First-principles data

Task: estimate the r²SCAN result for orthorhombic ScTaCo2Sb2 in Pmn21.
Answer: r²SCAN energy gap without spin-orbit interaction 0.98 eV

Task: estimate the PBEsol+SOC result for cubic Pt3Al ((110) biaxial strain, ε = -0.8%).
Answer: electronic density of states near the Fermi level (within about 0.2 eV) 0.654 states/eV per atom and ⟨vF⟩ 3.552 10⁵ m/s

Q: What does r²SCAN give for orthorhombic Sc6Rh5In in Immm?
A: The D(EF) is 0.47 per eV per atom.

Task: estimate the PET-OMat-S (machine-learned potential) result for orthorhombic ordered Rb2Zr0.5Ti0.5Bi2 in I222.
Answer: G_VRH 4.63 GPa, modulus of elasticity (Hill average) 12.42 GPa, Poisson's ratio (Voigt–Reuss–Hill average) 0.343, longitudinal acoustic velocity (polycrystalline average) 2.001 km s⁻¹, transverse elastic wave velocity in the polycrystal 0.979 km s⁻¹ and θD from the mean sound velocity 91.84 K

Q: What does r²SCAN give for CaAg2ZnIn in Imm2?
A: The imaginary dielectric function ε2 (interband only) at 3 eV is 5.5 and the imaginary dielectric function ε2 (interband only) at 5 eV is 4.1.

Q: What does r²SCAN give for orthorhombic Sc6FeRh5 in Immm?
A: The Bader partial charge averaged over Sc sites is 1.53 e, the Bader partial charge averaged over Fe sites is -1.08 e and the Bader partial charge averaged over Rh sites is -1.63 e.

Task: estimate the r²SCAN result for tetragonal Ra2CuAmO6 in I4/mmm.
Answer: mh* (ab plane) 5.9 mₑ

Task: estimate the r2SCAN with HSE06 band edges result for a film of Pt3Sn on AlGaN2(10-10) (remark: this method failed its lab check).
Answer: Schottky barrier Φn 2.36 eV and Schottky barrier Φp 1.82 eV

Q: What does r2SCAN+rVV10 give for trigonal Ca3Bi2 in P-3m1 (calculated at 600 K)?
A: The κL along a is 0.93 W m⁻¹ K⁻¹, the κL,b is 0.93 W m⁻¹ K⁻¹ and the κ_lat (c axis) is 1.1 W m⁻¹ K⁻¹.

Task: estimate the r²SCAN result for Mg2RhAl2In in C2/m (remark: doubtful: the cell and its end members may not have kept one structure).
Answer: ΔE_mix vs. R-3m Mg2RhAl3 and R-3m Mg2RhIn3 24.82 meV atom⁻¹

Task: estimate the r2SCAN+rVV10 result for an IrGe(001)/tetragonal HfO2(001) stack.
Answer: shortest interfacial contact distance 1.88 Å and interface dipole barrier 0.0611 eV

Task: estimate the r²SCAN result for tetragonal ScRu2Ga in P4/mmm.
Answer: ħω_p (intraband, unscreened) 5.71 eV, lowest principal unscreened plasma frequency 5.63 eV, lowest plasmon energy ħω_pl 16.13 eV, −ε1/ε2 at 633 nm 0.10, opaque-surface solar absorptance α_sol 43 % and daylight transmission at 10 nm thickness 44 %

Q: What does r²SCAN give for tetragonal Hf2Fe2RhIrAl2 in P-4m2?
A: The cohesive energy with SOC is 5.70 eV atom⁻¹.

Task: estimate the PET-OMAD-S (machine-learned potential) result for trigonal BaTiAs2O8 in P-3m1.
Answer: softest optical mode frequency at q = 0 (negative if unstable) -106.5 cm^-1

Task: estimate the r²SCAN result for tetragonal Ta4Ru5Ge in P4/mmm.
Answer: reflection dip wavelength λ_dip 630 nm and reflectivity at the dip 49 %

Q: What does r2SCAN+SOC give for holes in monoclinic BaBeSiO4 in Cm?
A: The S (300 K, doping 1e+18 cm⁻³) is 679 uV/K, the S (300 K, doping 1e+19 cm⁻³) is 481 uV/K, the S (300 K, doping 1e+20 cm⁻³) is 287 uV/K and the S (300 K, doping 1e+21 cm⁻³) is 118 uV/K.

Task: estimate the r2SCAN with HSE06 band edges result for an iron atom occupying a zirconium lattice site (Fe(Zr)) in orthorhombic Sr2ZrO4 in Pbam (remark: further charges may be stable).
Answer: (+/0) CTL above the VBM 1.19 eV, (+/0) CTL below the CBM 3.92 eV, (0/−) CTL above the VBM 2.04 eV, (0/−) CTL below the CBM 3.08 eV, (−/2−) CTL above the VBM 3.56 eV and (−/2−) CTL below the CBM 1.55 eV

Task: estimate the HSE06 result for a (001)-oriented surface of orthorhombic Ba2ZnSe3 in Pnma (outermost layer Zn, subsurface Se, from the bulk band edges).
Answer: surface ionization energy 5.8 eV

Q: What does HSE06 give for the complex formed by a hydrogen interstitial and a nitrogen atom occupying an oxygen lattice site (H(i)–N(O)) in hexagonal La2O3 (remark: the host may rearrange around N_O–H_i(+2); the host may rearrange around N_O(+1))?
A: The complex binding energy (positive = bound) for N(O)^+ + H(i)^+ → (N(O)–H(i))^2+ is 0.52 eV.

Task: estimate the r²SCAN result for YAgS2 in Pnma.
Answer: stiffness matrix element C11 123 GPa, stiffness matrix element C12 46.0 GPa, stiffness matrix element C13 61.6 GPa, stiffness matrix element C22 161 GPa, stiffness matrix element C23 46.1 GPa and stiffness matrix element C33 113 GPa

Task: estimate the r2SCAN+rVV10 result for monoclinic Li2Y2PaSe6 in C2/m.
Answer: energy above hull (E_hull) 31 meV atom⁻¹, cohesive energy 5.03 eV atom⁻¹, calculated density 5.34 g/cm^3 and DFT+SOC formation energy -1.842 eV atom⁻¹

Q: What does BLYP give for trigonal Pt2Zn2Ge in P-3m1 (remark: doubtful: it relaxed to a cell whose proportions differ from the given one's by over 8%)?
A: The electronic density of states near the Fermi level (within about 0.2 eV) is 0.311 states/eV per atom.

Q: What does r²SCAN give for a random alloy of Y5Si2.25Sn0.75 in P63/mcm?
A: The formation enthalpy is -0.8 eV atom⁻¹.

Experimentally, the interface of GaAs with HfO2 has a valence band offset of 2 eV (GaAs's edge is the higher). Experimentally, the interface of HfO2 with GaAs has a conduction band offset of 1.9 eV (in size).
Task: estimate the r2SCAN+rVV10 with HSE06 band edges result for ferroelectric orthorhombic HfO2(110) grown on GaAs(110).
Answer: VBM of HfO2 relative to GaAs -3.61 eV and CBM of HfO2 relative to GaAs 1.13 eV

Task: estimate the r²SCAN result for Pd14AlSn in P4/mmm.
Answer: optical reflectivity R at 450 nm 59 %, optical reflectivity R at 550 nm 63 %, optical reflectivity R at 633 nm 68 % and optical reflectivity R at 650 nm 68 %

Q: What does r²SCAN give for tetragonal BaFeZnAs2 in P4/nmm?
A: The maximum on-site magnetic moment is 2.91 μB, the saturation magnetization is 0.00 T, the magnitude of the spin polarization at the Fermi level is 0.00 % and the energy of the lowest non-ferromagnetic order relative to the ferromagnetic state is -330 meV per magnetic atom.

Q: What does r²SCAN give for trigonal Li2ZrN2 in P-3m1?
A: The stiffness matrix element C11 is 372 GPa, the stiffness matrix element C12 is 69.6 GPa, the stiffness matrix element C13 is 57.3 GPa, the stiffness matrix element C33 is 216 GPa, the stiffness matrix element C44 is 110 GPa and the stiffness matrix element C14 is -21.7 GPa.

Q: What does r2SCAN+rVV10 give for tetragonal YCuBi2 in P4/nmm?
A: The D(EF) is 0.29 per eV per atom.

Task: estimate the r²SCAN result for tetragonal CaRhPtSi2 in I-4m2.
Answer: ħω_p (intraband, unscreened) 4.17 eV, lowest principal unscreened plasma frequency 4.05 eV, lowest plasmon energy ħω_pl 17.81 eV, −ε1/ε2 at 633 nm 0.38, opaque-surface solar absorptance α_sol 43 % and daylight transmission at 10 nm thickness 37 %

Q: What does HSE06+SOC give for holes in BeCdGe2P4 in I-4?
A: The maximum PF/τ at 300 K is 13 ×10¹⁰ W/(m K² s), the maximum PF/τ at 600 K is 44 ×10¹⁰ W/(m K² s) and the maximum PF/τ at 900 K is 80 ×10¹⁰ W/(m K² s).

Q: What does r2SCAN+U give for triclinic Cu2V3(P5TeO20)(PO4) in P1?
A: The energy above hull (E_hull) is 41 meV atom⁻¹, the calculated density is 3.75 g/cm^3 and the DFT+SOC formation energy is -2.183 eV atom⁻¹.

Task: estimate the HSE06 result for monoclinic Ba3Al10GeO20 in C2/m.
Answer: computed Eg 6.3 eV